r²SCAN predicts that HoRh3B (Pm-3m) has a shear modulus of elasticity of 95.7 GPa, a Young's modulus (Y) of 247 GPa, a transverse contraction ratio of 0.29, a volumetric mass density of 11.2 g/cm3, a bulk modulus of 199 GPa and a universal anisotropy of 0.35.
GGA-PBEsol gives C15 KBi2 an electrical resistivity due to phonon scattering at 300 K along the least resistive direction of 26.85 μΩ·cm, a ratio of the resistivity along the least conductive direction to that along the most conductive of 1.00, a Ziman resistivity ρe-ph at T = 77 K of 6.38 μΩ·cm, a phonon-limited temperature coefficient of resistivity α (300 K) of 0.337 % per K, a Drude scattering time τ at 300 K of 4.4 fs and a ħω_p (PBEsol) of 6.40 eV.
r²SCAN predicts that CuV2Te2O10 (P-1) has a bulk modulus of 64 GPa.
DFT-LDA predicts that Co4AgSn5 (P4/mmm) (remark: doubtful: it includes the strain energy of another functional's geometry) has a formation energy per atom of 0.2 eV/atom.
HSE06+SOC gives holes in the valence band of rhombohedral cadmium metastannate a thermopower S with 1e+18 carriers/cm³ at 600 K of 888 μV/K, a thermopower S with 1e+19 carriers/cm³ at 600 K of 690 μV/K, a thermopower S with 1e+20 carriers/cm³ at 600 K of 491 μV/K and a thermopower S with 1e+21 carriers/cm³ at 600 K of 294 μV/K.
HSE06+SOC predicts that mobile electrons in CaPdF4 (I4/mcm) has a thermopower S with 1e+18 carriers/cm³ at 600 K of -755 μV/K, a thermopower S with 1e+19 carriers/cm³ at 600 K of -557 μV/K, a thermopower S with 1e+20 carriers/cm³ at 600 K of -360 μV/K and a thermopower S with 1e+21 carriers/cm³ at 600 K of -174 μV/K.
PBE0 gives zinc bromide (ZnBr2) (I41/acd) (remark: it relaxed far from the starting structure) a formation energy per atom of -1.1 eV/atom. In the lab, it shows a formation enthalpy of -328.7 kJ/mol, or -1.136 eV/atom (298 K).
r²SCAN predicts that β-MoB2 (R-3m) has a Mo 4d PDOS at EF (states/eV/Mo atom) of 0.74 and a B 2p PDOS at EF (states/eV/B atom) of 0.074.
r2SCAN+rVV10 predicts that Cs4RhO4 (I4/m) has a separation of the two highest valence bands in the VBM spin channel of 0.40 eV.
r2SCAN+SOC gives CrNi15Sn4 (P4/mmm) a magnetization due to electron spin of 0.08 T.
r²SCAN gives TaP2 (C2/m) a small-sphere absorption in water over the 400–700 nm range of 7.1 μm²/μm³ and a small-sphere absorption in water over the 700–1350 nm range of 2.7 μm²/μm³.
r²SCAN gives Rh5Pt6In (Cmmm) a DOS at EF of 1.21 per eV per atom.